DFT results

Task: estimate the r2SCAN + SOC result for electrons in Th2AlH4 (space group I4/mcm) (remark: The undoped crystal's own electrons and holes change the coefficient by 10 μV/K or more up to 10²¹ per cm³ at 300 K, up to 10²¹ at 600 K and up to 10²¹ at 900 K, and the second set's often at heavier doping and lower temperature too. Those values, of which some even have their sign reversed, hang on the overlap, and on giving electrons and holes the same relaxation time. r2SCAN can close a real gap. HSE06 gives these bands no gap).
Answer: thermoelectric power at 900 K and a carrier density of 1e+18 cm⁻³ 3 μV/K, thermoelectric power at 900 K and a carrier density of 1e+19 cm⁻³ 3 μV/K, thermoelectric power at 900 K and a carrier density of 1e+20 cm⁻³ 3 μV/K and thermoelectric power at 900 K and a carrier density of 1e+21 cm⁻³ 0 μV/K